Computed values

Within PBEsol, Reuss's bound at 300 K, NbBO4 (space group I41/amd) is found to have a B_R (300 K, PBEsol) of 258.2 GPa.